Computed values

## alpha-germanium monoselenide [Pnma], Ge-on-Se antisite
DFT-HSE06 results
remark: further charges may be stable
(-2/0) CTL above the VBM: 0.62 eV
(-2/0) CTL below the CBM: 0.74 eV

## Al4Ga3InN8 [P3m1], uniaxial [0001] strain of +2.25%
DFT-HSE06 results
electron effective mass: 0.35 m0

## Hf2NiPdCu2Ga2 [P-4m2]
DFT-r2SCAN results
mean Bader basin volume V_Bader of Hf: 13.1 Å³
mean Bader basin volume V_Bader of Ni: 14.9 Å³
mean Bader basin volume V_Bader of Pd: 18.9 Å³
mean Bader basin volume V_Bader of Cu: 14.0 Å³
mean Bader basin volume V_Bader of Ga: 14.8 Å³

## CaFO4Ru [C2/m]
DFT-r2SCAN results
splitting between the top valence band and the next same-spin band: 1.88 eV

## CoGe2Yb [Cmcm]
DFT-r2SCAN results
calculated electronic band gap Eg with SOC included: 0.00 eV

## AlScIn2N4 [Cm]
vdW-DF2 results
electron effective mass: 0.20 m0

## Ti3V [Fm-3m]
PBEsol+DMFT at 600 K with a fixed double counting, paramagnetic results
energy gap from paramagnetic DMFT: 0.0 eV
m*/m_DFT from DMFT: 1.45
electronic specific heat coefficient γ per formula unit from dynamical mean-field theory: 35.7 mJ/(mol K²)
largest instantaneous local magnetic moment along one axis from DMFT: 2.20 μ_B
largest long-lived local moment along one axis in paramagnetic DMFT: 1.01 μ_B

## YMg6Ag4 [P-6m2]
DFT-r2SCAN results
energy width ΔE of the hyperbolic window: 0.00 eV
avg. Im ε_inter for λ from 800 to 2500 nm: 37

## crystalline Mo3AlC4/HfO2, with 4.5 interfacial O atoms per nm²
DFT-r2SCAN results
remark: a learned potential made the glass
workfunction of the detached gate metal: 5.219 eV

## MoRu4Ga3 [I4/mmm]
DFT-r2SCAN results
Ga 4p PDOS per atom integrated over occupied states: 2.1
DOS-weighted average of E − EF over occupied Ga 4p states: -4.05 eV

## AuCoO2 [R-3m]
r2SCAN+U results
maximum phonon frequency: 699 cm^-1
highest LO phonon frequency at Γ: 699 cm^-1
DOS-weighted average phonon frequency ωav: 385 cm^-1
θD (from mean phonon frequency): 740 K
width of the widest forbidden frequency range between phonon bands: 47 cm^-1
ZPVE: 71.7 meV/atom

## Zr4RhPd [P4/mcc]
DFT-r2SCAN results
mean Bader basin volume V_Bader of Zr: 18.6 Å³
mean Bader basin volume V_Bader of Rh: 22.9 Å³
mean Bader basin volume V_Bader of Pd: 22.8 Å³

## Ag2Ge [P-1]
SevenNet-l3i5 (machine-learned potential) results
average volume per atom: 18.4 Å³/atom

## lanthanum oxide hydroxide (LaO(OH)) [P2_1/m]
DFT-r2SCAN results
ΔHf: -2.78 eV per atom

## AlN6Sc2Y3 [P3m1]
PET-OMat-S (machine-learned potential) results
average volume per atom: 12.6 Å³/atom

## InSb2Zn [I-42d]
r2SCAN+rVV10 results
remark: metallic, and in good metals electrons carry most of the heat
ratio of bulk to shear moduli (K/G): 7.58
P-wave velocity VP: 3.15 km/s
vt: 1.06 km/s
mean sound speed: 1.20 km/s
θD: 114 K
minimum lattice thermal conductivity κ_min: 0.30 W/(m·K)

## Y6P5F [C2/m]
DFT-r2SCAN results
remark: metallic, and in good metals electrons carry most of the heat
ratio of bulk to shear moduli (K/G): 1.52
P-wave velocity VP: 5.93 km/s
vt: 3.51 km/s
mean sound speed: 3.89 km/s
θD: 413 K
minimum lattice thermal conductivity κ_min: 0.92 W/(m·K)

## YZrIr2Ga4 [Amm2]
DFT-r2SCAN results
yttrium 4d density of states at the Fermi energy per eV per yttrium atom: 0.67
zirconium 4d density of states at the Fermi energy per eV per zirconium atom: 1.03
iridium 5d density of states at the Fermi energy per eV per iridium atom: 0.53
gallium 4s density of states at the Fermi energy per eV per gallium atom: 0.031
gallium 4p density of states at the Fermi energy per eV per gallium atom: 0.32

## K4Ni(N3)6·2H2O [P-1]
DFT-r2SCAN results
energy above hull (E_hull): 188 meV/atom
cohesive energy Ec: 3.97 eV per atom
mass per unit volume: 2.14 g/cc

## Ag2C2CaO6 [P-3]
r2SCAN+rVV10 shifted to the HSE06 gap results
refractive index at 589 nm (E ⊥ c): 1.81
refractive index along the c axis at 589 nm: 1.68

## AgInSeTe [Cc]
GW (G₀W₀@r2SCAN) results
renormalisation factor Z at the valence-band maximum: 0.74
Z(CBM): 0.77

## O8SrV3 [C2/m]
r2SCAN+U results
ΔHf: -2.63 eV per atom

## AlGa2N3 [Cmc2_1]
r2SCAN+rVV10 results
tensile modulus: 300 GPa

## lutetium(III) oxide (Lu2O3) [Ia-3], Lu-site Ce, 8a site at (0, 0, 0)
r2SCAN with HSE06 band edges results
(0/+1) CTL above the VBM: 3.31 eV
(0/+1) CTL below the CBM: 2.05 eV
(-1/0) CTL above the VBM: 5.31 eV
(-1/0) CTL below the CBM: 0.04 eV